Simulation summary

| Compound | Symmetry | Functional | Remark | Result |
|---|---|---|---|---|
| AuZnZr$_2$ | Cmmm, orthorhombic | PBEsol | - | unit-cell volume 147.7 Å³; number of atoms in the cell 8; volume per atom 18.46 Å³ |
| Cl$_3$Cu$_4$I | P$\bar{4}$3m, cubic | GFN1-xTB (tight binding) | - | unit-cell volume 183.2 Å³; number of formula units Z 1 |
| FeRbS$_3$Sc | Cmcm, orthorhombic | r2SCAN | - | unit-cell volume (Z = 4) 565.4 Å³; volume per atom 23.56 Å³ |
| Au$_2$InScSi$_2$ | P$\bar{6}$m2, hexagonal | PBEsol | - | unit-cell volume (Z = 1) 107.5 Å³; volume per atom 17.91 Å³ |
| BiO$_2$ | C2/c, monoclinic | r2SCAN | - | unit-cell volume (96 atoms) 1370 Å³; volume per atom 14.27 Å³ |
| FeNbO$_7$V$_2$ | P$\bar{1}$, triclinic | r²SCAN+U | - | unit-cell volume (22 atoms) 237.8 Å³ |
| CGe$_5$Si$_2$ | Cmm2, orthorhombic | MS-B86bl | - | unit-cell volume 303.5 Å³; number of atoms in the cell 16 |
| Cu$_3$Pd$_5$ | P6$_3$/mcm, hexagonal | MACE-MPA-0 (machine-learned potential) | - | unit-cell volume (Z = 2) 234.8 Å³; volume per atom 14.68 Å³ |
| VAg3Cu2 | P4/mmm | LDA | not the ground state; doubtful | unit-cell volume 82.90 Å³; number of atoms in the cell 6; volume per atom 13.82 Å³ |
| Ru$_3$Sb$_2$Ti$_2$ | R3m, rhombohedral | r2SCAN | - | unit-cell volume (hexagonal axes) 353.2 Å³; number of formula units Z 3 |
| AgTi$_3$ | Pm$\bar{3}$m, cubic | PBEsol | - | unit-cell volume (Z = 1) 65.78 Å³ |
| FrH$_4$P | Cmcm, orthorhombic | r2SCAN | - | unit-cell volume (24 atoms) 549.8 Å³ |
| N$_2$Zr$_3$ | R$\bar{3}$c, rhombohedral | PET-MAD-S 1.6 (machine-learned potential) | - | unit-cell volume (hexagonal axes, Z = 6) 434.4 Å³ |
| Ga$_5$O$_{14}$Y$_3$Zr | P321, trigonal | r2SCAN | - | unit-cell volume 283.6 Å³; number of atoms in the cell 23 |
| Ag$_2$Mg$_3$S$_4$ | P$\bar{4}$3m, cubic | PBE+D3(BJ) | - | unit-cell volume 201.1 Å³; number of formula units Z 1 |
| Ge$_4$K$_7$Na$_3$S$_{17}$Zn$_4$ | P$\bar{4}$3m, cubic | HSE06 | - | unit-cell volume (35 atoms) 907.5 Å³ |